Calculations on WMoO5 [Amm2] (at 2 GPa) with PBEsol+DMFT yield a largest lasting moment of a d shell in the paramagnet of 0.310 μB, a largest instantaneous moment of a d shell of 1.657 μB and a mass enhancement of the quasiparticles of 1.230. With PBEsol+DMFT, we obtain for Sn at the Fe position in tavorite-type FeSO4F [C2/c] (1 in 4) (remark: not the ground state) a largest lasting moment of a d shell in the paramagnet of 4.789 μB and a largest instantaneous moment of a d shell of 4.809 μB. Calculations on Ag4Fe2Sn2Se7S [Pm] (at 2 GPa) with PBEsol+DMFT yield a largest lasting moment of a d shell in the paramagnet of 3.278 μB and a largest instantaneous moment of a d shell of 3.358 μB. With PBEsol+DMFT, we obtain for Fe2NiPd [P4/mmm] a largest lasting moment of a d shell in the paramagnet of 2.438 μB and a largest instantaneous moment of a d shell of 2.702 μB. Calculations on Ba3CoC4 [C2/m] with PBEsol+DMFT yield a largest lasting moment of a d shell in the paramagnet of 0.551 μB, a largest instantaneous moment of a d shell of 1.382 μB and a mass enhancement of the quasiparticles of 1.745. Calculations on MgCdMn4S2Se4 [P1] (on the lattice of MgCdZn4S2Se4) with PBEsol+DMFT yield a largest lasting moment of a d shell in the paramagnet of 4.752 μB and a largest instantaneous moment of a d shell of 4.778 μB. With PBEsol+DMFT, we obtain for ReFe4Co4Ni [P4mm] a largest lasting moment of a d shell in the paramagnet of 2.275 μB and a largest instantaneous moment of a d shell of 2.603 μB. With PBEsol+DMFT, we obtain for CuW3 [Immm] (on the lattice of TiW3) a largest lasting moment of a d shell in the paramagnet of 0.009 μB, a largest instantaneous moment of a d shell of 0.476 μB and a mass enhancement of the quasiparticles of 1.002. With PBEsol+DMFT, we obtain for MnNi2Al4 [R-3m] a largest lasting moment of a d shell in the paramagnet of 2.275 μB and a largest instantaneous moment of a d shell of 2.755 μB. With PBEsol+DMFT, we obtain for ScPtPdCd [I-4m2] a largest lasting moment of a d shell in the paramagnet of 0.000 μB, a largest instantaneous moment of a d shell of 0.672 μB and a mass enhancement of the quasiparticles of 1.005. With PBEsol+DMFT, we obtain for Ti6SiAs [Pm-3] a largest lasting moment of a d shell in the paramagnet of 0.264 μB, a largest instantaneous moment of a d shell of 1.668 μB and a mass enhancement of the quasiparticles of 1.261. Calculations on CrZn3Ir5 [Imm2] with PBEsol+DMFT yield a largest lasting moment of a d shell in the paramagnet of 1.338 μB, a largest instantaneous moment of a d shell of 2.456 μB and a mass enhancement of the quasiparticles of 1.644.